DFT results

PtNb [Pmma, No. 51], +1.8% shear strain between [010] and [001] by hybrid DFT (HSE06) -> lowest zone-center optical phonon frequency (negative if imaginary) 75.90 cm⁻¹
Zr2SbAs [R3m] by DFT (r2SCAN) -> theoretical band gap Eg 0.00 eV
CrBiO4F [C2/m, No. 12], (20-1) facet, terminated by O over Bi by DFT (r2SCAN) -> surface energy γ 0.23 J m⁻²
a-Zr–Hf–La–O (18 at.% Zr, 8.7 at.% Hf, 8 at.% La and 65.3 at.% O) by r2SCAN+rVV10 (remark: a learned potential made the glass) -> average Z*(Hf) 4.89 e, average Z*(La) 4.28 e, average Z*(O) -2.57 e, average Z*(Zr) 5.07 e
Sn3As2S6 [P-3] by HSE06 with spin–orbit coupling -> Seebeck coefficient at zero doping and T = 600 K 214 uV/K, Seebeck coefficient at zero doping and T = 900 K 142 uV/K
AlRhF6 [R-3, No. 148] by PET-OMat-S (machine-learned potential) -> lowest zone-center optical phonon frequency (negative if imaginary) 150.6 cm⁻¹
Sn2RuMn5Sc4 [C2/m, No. 12] by PET-OMat-S (machine-learned potential) -> volume per atom 16.9 Å^3/atom
CuAsO4 [C2/m, No. 12] by r2SCAN+rVV10 -> electron effective mass along [010] 3.2 mₑ, me* at 4° from c 4.8 mₑ, me* at 4° from the (100) plane normal 45 mₑ
AlHf3N [Cmcm, No. 63], fluorine-on-nitrogen substitution, 1 in 6 by HISS -> DOS near EF (about ±0.4 eV) 0.374 states/eV per atom
AgPt3Sr2Ge4 [P-4m2, No. 115] by DFT (r2SCAN) -> DOS at the Fermi level 0.42 per eV per atom
Al3Ga2As3Sb2 [Imm2, No. 44], -1.5% biaxial strain in the (001) plane by DFT (PBEsol) (remark: without LO-TO splitting) -> highest phonon wavenumber at q = 0 (without LO–TO splitting) 370 cm⁻¹
WAmBaKO6 [F-43m, No. 216] by DFT (r2SCAN) -> ΔE_hull 28 meV per atom, energy of cohesion 5.81 eV/atom, density 7.65 g/cm^3, ΔEf with SOC -2.802 eV/atom
R-3m PtCoO2(11-20) on P-4m2 HgCdTe2(001) [zincblende (100)] by r2SCAN+rVV10 -> shortest nearest-neighbor distance across the interface 2.45 Å, interface dipole Δ 0.32 eV
stannite SnBeCu2S4 by DFT (r2SCAN) (remark: signs depend on the cell's orientation) -> piezoelectric polarisation per unit strain, e14 0.14 C/m², piezoelectric polarisation per unit strain, e36 0.03 C/m²
TlAg(BF4)2 [R-3] by DFT (r2SCAN) -> density of states effective mass for electrons 0.77 mₑ, NC (300 K) 1.7e+19 cm⁻³, energy difference between the first and second conduction bands 2.34 eV, hole density-of-states effective mass 44 mₑ, NV (300 K) 7.4e+21 cm⁻³, energy spacing of the two uppermost valence bands 0.00 eV
BiCs2OF5 [I4mm, No. 107] by evGW0@r2SCAN -> theoretical direct gap Eg,dir 5.607 eV